[HSE06] a-SiO (atomic ratio Si:O = 33.3:66.7), electrons trapped by the film itself, average over sites (remark: this method failed its lab check; a learned potential made the glass; HSE06 spreads holes too much in silica): effective correlation energy U (charge -1) = -0.98 eV
[HSE06] amorphous ZrO2, Mo on Zr's site, mean over sites (remark: this method failed its lab check; a learned potential made the glass): effective correlation energy U (charge +1) = 0.64 eV, effective correlation energy U (charge 0) = 0.67 eV